DFT results

NiWO4 (P2/c) by r²SCAN0 → cell volume V 126.4 Å³, number of formula units Z 2
RePbF$_6$ (R$\bar{3}$) by DFT-PBEsol → cell volume V (hexagonal axes, Z = 3) 436.6 Å³